compound & symmetry & method & remark & result \\
\hline
intermetallic Ta$_3$Rh & Pm$\bar{3}$n & HISS+SOC & - & volume of the unit cell 134.2 Å³; number of formula units Z 2 \\
Sr7P2O4 & I4/mmm & DFT (r2SCAN) & - & cell volume 632.8 Å³; number of atoms in the cell 26 \\
RbScRu$_2$O$_6$ (rubidium scandium ruthenium oxide) & I$\bar{4}$2m & DFT-PBEsol & - & volume of the unit cell 229.2 Å³; number of atoms in the cell 20 \\
NdBN$_3$H$_3$ & P6$_3$/m & DFT (r2SCAN) & - & unit-cell volume (16 atoms) 173.1 Å³ \\
Cd2Zn3S4Se & R3m & PET-MAD-S 1.6 (machine-learned potential) & - & conventional cell volume (hexagonal axes) 673.4 Å³; number of atoms in the cell 30 \\
intermetallic Mg$_6$La$_4$AgAu & Fmm2 & DFT-PBEsol & - & unit cell volume 1234 Å³; number of formula units Z 4; volume per atom 25.71 Å³ \\
intermetallic CaLi$_2$In & Fm$\bar{3}$m & PET-OMAD-S (machine-learned potential) & - & unit cell volume 340.7 Å³; number of formula units Z 4 \\
Eu$_7$O$_7$Br$_4$ & R3m & DFT-PBE & - & cell volume V (hexagonal axes, Z = 3) 1155 Å³ \\
Ba$_8$Bi$_3$PI$_4$ & R$\bar{3}$m & r²SCAN+rVV10 & - & volume of the unit cell (hexagonal axes, 48 atoms) 2142 Å³; volume per atom 44.62 Å³ \\
Mg4Ge3Se5Te2 & R3m & DFT-PBEsol & - & cell volume V (hexagonal axes) 939.3 Å³; number of formula units Z 3 \\
SnGe$_2$Si$_2$ & R3m & PET-OMAD-S (machine-learned potential) & - & cell volume (hexagonal axes) 711.6 Å³; number of atoms in the cell 30; volume per atom 23.72 Å³ \\
Li$_2$Ga$_2$AlGe (lithium gallium aluminum germanide) & P1 & DFT-PBEsol & - & unit cell volume (12 atoms) 210.8 Å³ \\
intermetallic MgTlBi & F$\bar{4}$3m & DFT (LDA) & - & unit cell volume 338.8 Å³; number of atoms in the cell 12 \\
Ba3Cd3SbAs2H3 & R3 & DFT (r2SCAN) & - & cell volume V (hexagonal axes, 36 atoms) 871.3 Å³ \\
TaNb$_2$Si$_2$ (tantalum niobium silicide) & P4/mbm & MACE-MPA-0 (machine-learned potential) & - & unit-cell volume 156.7 Å³; number of atoms in the cell 10 \\
intermetallic Fe$_2$CoMn & P4/mmm & DFT-PBEsol & doubtful & unit-cell volume (Z = 1) 41.31 Å³ \\